According to r²SCAN+U, Tm2V2O7 [Fd-3m] has a cell volume (Z = 8) of 971.5 Å³ and a volume per atom of 11.04 Å³.
According to r²SCAN+D3(BJ)-ATM, Ru3TiP2 [No. 26] has a unit-cell volume (12 atoms) of 159.4 Å³.
According to DFT (r2SCAN), Pd6Ba2GeAs [No. 166] has a unit cell volume (hexagonal axes, Z = 3) of 653.0 Å³.
According to DFT (LDA), AlB2N2P [No. 156] has a cell volume (Z = 1) of 55.91 Å³.
At the hybrid DFT (HSE06) level, ferroelectric orthorhombic HfO2 shows a unit cell volume (Z = 4) of 133.7 Å³ and a volume per atom of 11.14 Å³.
According to PET-OMAD-S+D3(BJ) (machine-learned potential), Zn2GeSiSb4 [No. 82] has a cell volume V of 425.3 Å³ and a number of formula units Z of 2.
According to hybrid DFT (HSE06), Al3Zr2Hf2 [No. 191] has a unit cell volume (Z = 1) of 135.2 Å³.
At the r²SCAN+D4 level, BiBr [No. 12] shows a volume of the conventional unit cell (Z = 8) of 597.6 Å³ and a volume per atom of 37.35 Å³.
At the PET-MAD-S 1.6 (machine-learned potential) level, SnIr7 [No. 225] shows a unit cell volume of 471.5 Å³ and a number of atoms in the cell of 32.
According to hybrid DFT (HSE06), Gd2Si2O7 [No. 12] has a unit cell volume (22 atoms) of 296.7 Å³.
According to DFT (r2SCAN), Hf5Ir2In4 [Pbam] has a conventional cell volume of 445.3 Å³ and a number of atoms in the cell of 22.
According to rMS-RPBEl, AgPd2 [No. 139] has a volume of the conventional unit cell (6 atoms) of 93.21 Å³.
At the r²SCAN+rVV10 level, Al2HfSe5 [C2/m] shows a volume of the unit cell of 2482 Å³ and a number of formula units Z of 12.
At the r²SCAN+rVV10 level, Ba2SeF2 [No. 70] shows a unit cell volume of 1036 Å³ and a number of formula units Z of 8.
According to r²SCAN+rVV10, ICl3 [No. 14] has a unit-cell volume of 481.4 Å³ and a number of formula units Z of 4.
At the DFT (LDA) level, CS2 [No. 136] shows a cell volume V of 134.7 Å³ and a number of atoms in the cell of 6.
According to DFT (r2SCAN), TaFe4Pt [F-43m] has a unit cell volume of 312.2 Å³ and a number of formula units Z of 4.
At the MACE-MPA-0 (machine-learned potential) level, fluorite-type SnO2 [Fm-3m] shows a unit cell volume of 132.4 Å³ and a number of atoms in the cell of 12.
At the optB86b-vdW level, ZnCsSb [No. 194] shows a unit cell volume (Z = 2) of 215.1 Å³.
At the r²SCAN+rVV10 level, SnGe2S3Se3 [No. 157] shows a cell volume V of 203.2 Å³ and a number of atoms in the cell of 9.
According to GFN1-xTB (tight binding), WS2 [No. 166] has a unit cell volume (hexagonal axes, Z = 3) of 148.2 Å³ and a volume per atom of 16.47 Å³.
At the vdW-DF-cx level, AlGa3As2Sb2 [No. 35] shows a volume of the unit cell of 414.3 Å³ and a number of formula units Z of 2.
At the DFT (LDA) level, Zn2RbCsI6 [No. 8] (remark: doubtful: it relaxed to a cell whose proportions differ from the given one's by over 8%) shows a volume of the conventional unit cell (20 atoms) of 781.6 Å³.
According to DFT (PBE), Zn4S3Se [No. 8] has a conventional cell volume (16 atoms) of 334.8 Å³.